Computed values

## Cu3Mn3As2P (P-62m, No. 189)
r2SCAN meta-GGA results
maximum magnetic moment on an individual atom: 4.04 Bohr magnetons
net magnetization: 0.44 T
absolute DOS spin polarization at EF: 27 %
E(lowest non-FM order) − E(FM): -233 meV per magnetic atom

## Fe2CuO2F4 (P21/c, No. 14)
r²SCAN+rVV10 results
maximum magnetic moment on an individual atom: 3.72 Bohr magnetons
net magnetization: 0.00 T
E(lowest non-FM order) − E(FM): -126.7 meV per magnetic atom

## TcNaF5 (C2/c, No. 15)
r2SCAN meta-GGA results
maximum magnetic moment on an individual atom: 1.66 Bohr magnetons
net magnetization: 0.00 T
E(lowest non-FM order) − E(FM): -16 meV per magnetic atom

## Ti7C3O5 (P3m1, No. 156)
r²SCAN+rVV10 results
remark: the magnetic order is undecided
maximum magnetic moment on an individual atom: 0.53 Bohr magnetons
net magnetization: 0.06 T
absolute DOS spin polarization at EF: 26 %
E(lowest non-FM order) − E(FM): 0.0 meV per magnetic atom